DFT results

When ordered Hg0.75Cd0.25Te in P-43m, no. 215 is calculated with HSE06, the calculated least direct gap is 0.27 eV. As measured, CeB6 (Pm-3m) has an ordered moment of 0.7 μB (CaB6 type, for Ce, 1.3 K). We ran PBE+D3 on CeB6 in Pm-3m and found that its spin moment of Ce is 0.65 μB. When Ru5Ge (ruthenium germanide) in Cmmm, no. 65 is calculated with PBEsol, the volume is 13.6 Å³ per atom. We ran r2SCAN+rVV10 on glassy 38.4Ta2O5·21.6Al2O3·40HfO2 (remark: a learned potential made the glass) and found that its density is 7.19 g/cm³. When the Ta-Al pair (Ta_Hf–Al_Hf) in monoclinic HfO2 is calculated with HSE06 (remark: shallow levels aren't counted), the lowest stable charge is -2 e. We ran r2SCAN+rVV10 on Cs2AgPmCl6 (cesium silver promethium chloride) in Fm-3m, no. 225 and found that its energy of formation is -2.21 eV per atom. We ran r2SCAN+rVV10 on hexagonal MgTe(10-10) deposited on trigonal SrMg2N2(10-11) and found that its work of separation is 0.63 J/m², its shortest distance across is 2.07 Å and its interface dipole is 1.67 eV. When C4H20MnN4Te2 in C2/c is calculated with r2SCAN+rVV10, the sizes of spin moments (with spin-orbit coupling, Mn) is 4.23 μB.